First-principles data

Compound	Symmetry	Method	Result
triclinic Mg4Cd8Zn4OTe15	P1, No. 1	HSEsol	volume of the conventional unit cell 973.8 Å³; number of atoms in the cell 32
BaS	F-43m	DFT (r2SCAN)	volume of the conventional unit cell (Z = 4) 348.0 Å³